At the WC level, Ge2SSn2Te3 (#123) shows a formation enthalpy of -0.2 eV atom⁻¹.

At the r2SCAN meta-GGA level, a neutral Zr vacancy in a sheet of ZrSnS4 (36-atom cell) (remark: doubtful) shows an electron affinity χ of 5.1 eV.

According to r2SCAN meta-GGA, BGa2P3 (#156) (-2.25% equibiaxial strain in (0001)) has a lowest zone-centre optic mode frequency (negative when imaginary) of 85.87 cm-1, an orientation-averaged phonon thermal conductivity at 300 K of 43.10 W m-1 K-1, a κ_L (⊥ c, 300 K) of 43.88 W m-1 K-1, a c-axis phonon thermal conductivity κ_ph at T = 300 K of 41.55 W m-1 K-1 and an average κ_L at 300 K (isotopically pure) of 46.01 W m-1 K-1.

At the r2SCAN meta-GGA level, As2Mg (#98) shows a B_0 of 43 GPa.

At the r2SCAN meta-GGA level, the (110) surface of Fe5Pt3PdNi (P4mm) (3.8 Å film) shows a spin polarization around the Fermi energy of -60.88 % and a largest atomic spin magnetic moment of 3.426 Bohr magnetons.

According to r2SCAN meta-GGA, Al4NiRu3 (#65) (under uniaxial strain of +0.8% in the [001] direction) has a cell parameter a of 5.859 Å, a unit-cell parameter b of 11.71 Å, a c lattice constant of 3.025 Å, a density of 7.516 g cm⁻³, a mean NN distance of 2.541 Å and a smallest first-neighbour distance of nickel of 2.578 Å.

At the r²SCAN's bands fitted to HSE06's (with spin-orbit coupling) level, S4SiZn2 (#121) shows a HSE06+SOC band gap of the bands used of 4.11 eV.

According to r²SCAN+rVV10, CaClCsI2 (#123) has an E_hull of 28 meV atom⁻¹, a cohesive energy (E_coh) of 3.55 eV atom⁻¹, a density of 3.79 g cm⁻³ and a DFT+SOC formation energy of -2.101 eV atom⁻¹.

According to r2SCAN meta-GGA, CmAuAl4Ge2 (#166) has a color coordinate L* of 75, a CIE 1976 a* coordinate of -1, a colour coordinate b* of 0.00 and a CIE 1976 a,b chroma of 1.

At the r2SCAN meta-GGA level, LaAgZn (Pnma) shows an unscreened intraband plasma energy of 3.34 eV, a smallest principal Drude plasma energy ħω_p of 2.82 eV, a lowest plasmon frequency of 11.75 eV, a localised surface plasmon Q factor (−ε_1/ε_2) for 633 nm light of 0.81, a solar absorptance of an opaque sample of 32 % and a visible transmittance T_vis at a film thickness of 10 nm of 36 %.

According to r²SCAN+rVV10, AlMgO4Sc (#160) has an average electron effective mass of 2.46 m₀.

At the r²SCAN+U level, Br3F2Pu2 (#12) shows an E_hull of 21 meV atom⁻¹ and a density of 6.87 g cm⁻³.

At the r2SCAN meta-GGA level, C2GaMo4Sn (#187) shows a C-site V_zz of 0.21 ×10²¹ V/m² and an asymmetry parameter η of the C EFG tensor of 0.00.

At the HSE06 hybrid DFT level, AgBr6GdNa2 (#5) shows a calculated E_g^dir of 4.44 eV.

At the HSE06 hybrid DFT level, the (010) face of BaO6PV (#14) (terminated by O over Ba, from the bulk band edges) shows a valence band maximum below the vacuum level of 7.6 eV.

According to r2SCAN meta-GGA, CrSiTa (#62) has a g(E_F) of 0.22 per eV per atom.